Fm-3m Pd(111) on P-3m1 Ba5Nb4O15(0001) / r²SCAN+rVV10 / shortest interatomic distance across the interface: 2.40 Å / interface dipole (ID): 2.33 eV
trigonal SiO₂(101̄0) on top of tetragonal CuInSe₂(101) / r²SCAN+rVV10 / shortest interatomic distance across the interface: 2.00 Å